DFT results

Calculations on intermetallic Ca2Ni2Ga in C2/c, No. 15 with r2SCAN meta-GGA yield a distance to the convex hull of 0.0 meV/atom, an E_coh of 3.60 eV per atom, a DOS(EF) of 0.39 per eV per atom, an unrenormalized Sommerfeld coefficient γ0 of 4.65 mJ/(mol K²) and a density of 4.66 g/cc.
Calculations on intermetallic Sr2Ag2Au in C2/m, No. 12 with r2SCAN meta-GGA yield a distance to the convex hull of 39 meV/atom, an E_coh of 3.01 eV per atom, a DOS(EF) of 0.44 per eV per atom, an unrenormalized Sommerfeld coefficient γ0 of 5.20 mJ/(mol K²), a density of 7.02 g/cc and a ΔHf (incl. SOC) of -0.461 eV per atom.
With r2SCAN meta-GGA, we obtain for V4GaPN2 in P-6m2, No. 187 a distance to the convex hull of 101 meV/atom, an E_coh of 5.24 eV per atom, a DOS(EF) of 0.61 per eV per atom, an unrenormalized Sommerfeld coefficient γ0 of 11.60 mJ/(mol K²) and a density of 6.09 g/cc.
Calculations on La2AgAu3 in Fmmm with r2SCAN meta-GGA yield a distance to the convex hull of 8 meV/atom, an E_coh of 4.25 eV per atom, a DOS(EF) of 0.74 per eV per atom, an unrenormalized Sommerfeld coefficient γ0 of 10.44 mJ/(mol K²), a density of 11.1 g/cc and a ΔHf (incl. SOC) of -0.768 eV per atom.
With r2SCAN meta-GGA, we obtain for intermetallic ScZr2Rh9 in P4/mmm, No. 123 a distance to the convex hull of 2 meV/atom, an E_coh of 6.07 eV per atom, a DOS(EF) of 0.91 per eV per atom, an unrenormalized Sommerfeld coefficient γ0 of 25.7 mJ/(mol K²) and a density of 10.61 g/cc.
With r2SCAN meta-GGA, we obtain for intermetallic La2Cu3InGa4 in P-4m2, No. 115 a distance to the convex hull of 15 meV/atom, an E_coh of 3.85 eV per atom, a DOS(EF) of 0.39 per eV per atom, an unrenormalized Sommerfeld coefficient γ0 of 9.2 mJ/(mol K²) and a density of 7.38 g/cc.
With r2SCAN meta-GGA, we obtain for intermetallic La3Rh4Sn4 in Immm, No. 71 a distance to the convex hull of 44 meV/atom, an E_coh of 5.07 eV per atom, a DOS(EF) of 0.42 per eV per atom, an unrenormalized Sommerfeld coefficient γ0 of 10.9 mJ/(mol K²), a density of 8.79 g/cc and a ΔHf (incl. SOC) of -0.834 eV per atom.
Calculations on intermetallic Ta5Pd2 in I4/mmm, No. 139 with r2SCAN meta-GGA yield a distance to the convex hull of 2 meV/atom, an E_coh of 7.08 eV per atom, a DOS(EF) of 0.79 per eV per atom, an unrenormalized Sommerfeld coefficient γ0 of 13.02 mJ/(mol K²), a density of 15.52 g/cc and a ΔHf (incl. SOC) of -0.230 eV per atom.
With r2SCAN meta-GGA, we obtain for intermetallic Co2NbIn in Fm-3m, No. 225 a distance to the convex hull of 0.0 meV/atom, an E_coh of 4.70 eV per atom, a DOS(EF) of 0.21 per eV per atom, an unrenormalized Sommerfeld coefficient γ0 of 1.96 mJ/(mol K²) and a density of 9.34 g/cc.
Calculations on the yttrium titanium platinum germanide Y2TiPt4Ge3 in P-4m2, No. 115 with r2SCAN meta-GGA yield a distance to the convex hull of 88 meV/atom, an E_coh of 5.74 eV per atom, a DOS(EF) of 0.75 per eV per atom, an unrenormalized Sommerfeld coefficient γ0 of 17.7 mJ/(mol K²), a density of 11.05 g/cc and a ΔHf (incl. SOC) of -1.006 eV per atom.
Calculations on the nickel gallium hydride Ni6Ga2H in Fm-3m, No. 225 with r2SCAN meta-GGA yield a distance to the convex hull of 0.0 meV/atom, an E_coh of 4.28 eV per atom, a DOS(EF) of 0.66 per eV per atom, an unrenormalized Sommerfeld coefficient γ0 of 13.95 mJ/(mol K²) and a density of 9.05 g/cc.
With r2SCAN meta-GGA, we obtain for intermetallic MnAl2 in I41/amd, No. 141 a distance to the convex hull of 18 meV/atom, an E_coh of 3.72 eV per atom, a DOS(EF) of 0.42 per eV per atom, an unrenormalized Sommerfeld coefficient γ0 of 2.94 mJ/(mol K²) and a density of 4.27 g/cc.
Calculations on the calcium rhodium nitride Ca3RhN3 in Cmcm, No. 63 with r2SCAN meta-GGA yield a distance to the convex hull of 11 meV/atom, an E_coh of 4.51 eV per atom, a DOS(EF) of 0.39 per eV per atom, an unrenormalized Sommerfeld coefficient γ0 of 6.44 mJ/(mol K²) and a density of 4.05 g/cc.
With r2SCAN meta-GGA, we obtain for the palladium gold germanide Pd8Au2Ge in C2/m, No. 12 a distance to the convex hull of 25 meV/atom, an E_coh of 4.14 eV per atom, a DOS(EF) of 0.60 per eV per atom, an unrenormalized Sommerfeld coefficient γ0 of 15.6 mJ/(mol K²), a density of 12.91 g/cc and a ΔHf (incl. SOC) of -0.187 eV per atom.
With r2SCAN meta-GGA, we obtain for Li4PtCdPb2 in P-4m2 a distance to the convex hull of 16 meV/atom, an E_coh of 2.75 eV per atom, a DOS(EF) of 0.26 per eV per atom, an unrenormalized Sommerfeld coefficient γ0 of 4.88 mJ/(mol K²), a density of 8.33 g/cc and a ΔHf (incl. SOC) of -0.401 eV per atom.
With r2SCAN meta-GGA, we obtain for the thorium protactinium plutonium phosphide ThPa2Pu3P6 in C2/m, No. 12 a distance to the convex hull of 9 meV/atom, an E_coh of 5.62 eV per atom, a DOS(EF) of 0.58 per eV per atom, an unrenormalized Sommerfeld coefficient γ0 of 16.3 mJ/(mol K²), a density of 9.59 g/cc and a ΔHf (incl. SOC) of -1.576 eV per atom.